formula, space group, method, remark, result
Mn1 O5 Pb1 Zr1, P4/nmm, r2SCAN+U+rVV10, -, unit-cell volume 234.6 Å³; number of formula units Z 2
MgPt5Pd2, I4/mmm, MACE-MPA-0 (machine-learned potential), -, volume of the conventional unit cell (16 atoms) 246.6 Å³
Ag5 Al3 Mg2, C2/m, DFT-r2SCAN, -, unit cell volume (Z = 2) 359.8 Å³
SmScHgTl, F-43m, DFT-r2SCAN, -, volume of the unit cell (16 atoms) 399.4 Å³; volume per atom 24.96 Å³
In3GaAl2N6, Cm, PET-MAD-S 1.6 (machine-learned potential), -, volume of the conventional unit cell (48 atoms) 621.1 Å³
Ag1 As4 Ba2 Cu2 Li1, P-4m2, DFT-PBEsol, -, volume of the conventional unit cell 203.5 Å³; number of formula units Z 1; volume per atom 20.35 Å³
Ba2 Mn1 O4, I4/mmm, r2SCAN+U, -, unit cell volume (Z = 2) 204.7 Å³
rutile HfO2, P42/mnm, MACE-MPA-0 (machine-learned potential), -, unit cell volume (6 atoms) 76.42 Å³
Gd1 Sc1 Si2, Amm2, DFT-PBE, -, unit cell volume 162.7 Å³; number of atoms in the cell 8
Bi1 In1 Pd4 Sb2, Imm2, DFT-r2SCAN, -, unit cell volume (16 atoms) 334.1 Å³
KMgBiH6, P3m1, DFT-r2SCAN, -, volume of the conventional unit cell 144.7 Å³; number of atoms in the cell 9
Al3 O6 Y1, Cm, DFT-r2SCAN, -, unit cell volume 220.5 Å³; number of atoms in the cell 20
Cs1 F6 Rb1 S1, P3m1, PET-MAD-S 1.6 (machine-learned potential), -, unit cell volume (9 atoms) 154.8 Å³
N4 Rb2 Th1 U1, P2/m, DFT-r2SCAN, -, unit-cell volume 153.1 Å³; number of atoms in the cell 8
Be1 Br1 I1, Ima2, r2SCAN+D3(BJ), -, volume of the conventional unit cell (12 atoms) 372.5 Å³
thorium ditelluride, P4/n, r2SCAN+rVV10, -, volume of the conventional unit cell (Z = 10) 1005 Å³
Cr3 W1 Zr2, R-3m, TM, -, "conventional cell volume (hexagonal axes, Z = 3) 282.6 Å³"
SrPdZn, P-6m2, MS2, doubtful: the cell isn't fully relaxed, conventional cell volume 71.51 Å³; number of atoms in the cell 3
PtCo3Al4, Im-3m, PET-OMat-S (machine-learned potential), -, volume of the unit cell 200.6 Å³; number of formula units Z 2
Ge3 Ni12 Ta1, P4/mmm, DFT-r2SCAN, -, unit cell volume 180.5 Å³; number of formula units Z 1; volume per atom 11.28 Å³
Cd4 Hg1 S1 Se4, Imm2, Stillinger-Weber (force field), -, unit-cell volume 543.3 Å³; number of formula units Z 2
L12 FePd3, -, DFT-PBEsol, -, unit-cell volume (Z = 1) 56.02 Å³; volume per atom 14.01 Å³
Bi2 Na1 Rb5, P6_3/mmc, r2SCAN+rVV10, -, cell volume V 797.9 Å³; number of formula units Z 2
Al1 Mg2 Sc1 Te5, P3m1, DFT-r2SCAN, -, unit-cell volume 524.2 Å³; number of atoms in the cell 18
Ag1 Co2 O4, Pmmn, r2SCAN+U, -, cell volume V 312.5 Å³; number of atoms in the cell 28
CsCuZrS3, Cmcm, PBE+D3, -, unit cell volume 557.8 Å³; number of formula units Z 4
ordered Ca0.5Sr0.5SnSe3, Imm2, AM05, -, unit cell volume (20 atoms) 567.9 Å³
Mo1 Re1, Cmm2, PET-OMAD-S (machine-learned potential), -, unit cell volume 179.8 Å³; number of atoms in the cell 12; volume per atom 14.98 Å³
NiInGa4, P21/m, DFT-r2SCAN, -, cell volume V 204.4 Å³; number of formula units Z 2
tantalum pentaiodide, P-1, rev-vdW-DF2, -, unit cell volume 460.9 Å³; number of atoms in the cell 12; volume per atom 38.41 Å³
Co1 Sn1 Y1, P-62m, DFT-r2SCAN, -, unit cell volume 181.7 Å³; number of formula units Z 3
Al2 As1 In2 P3, Pm, DFT-PBEsol, -, volume of the conventional unit cell 375.5 Å³; number of formula units Z 2; volume per atom 23.47 Å³